DFT results

PBEsol gives trigonal Ge5Si2C (space group P3m1) (uniaxial strain ε = -0.75% along [11-20]) a volume of 19.1 Å³/atom.
EAM (force field) gives monoclinic AlAu2Ag4Cu2 (space group Cm) a compression modulus of 132 GPa.
r2SCAN gives orthorhombic CuPd2Ta (space group Pmmn) a magnetic moment of 0.00 μ_B/atom.
r2SCAN+rVV10 predicts that HgTe (space group P3221) has a VB1–VB2 splitting of 0.15 eV.